Calculated properties

When Sn₄SSe₂Te in Cmmm is calculated with HSE06, the unit cell volume (16 atoms) is 442.2 Å³. When V₃MoGe₈ in Immm is calculated with PET-OMAD-S (machine-learned potential), the unit cell volume (24 atoms) is 345.9 Å³. We ran r2SCAN on Zr₄SiN₂H in Cmcm and found that its unit cell volume is 436.5 Å³, its number of atoms in the cell is 32 and its volume per atom is 13.64 Å³. When MgSi₂Se₅ in Cmcm is calculated with r2SCAN+rVV10, the unit cell volume (Z = 8) is 1624 Å³.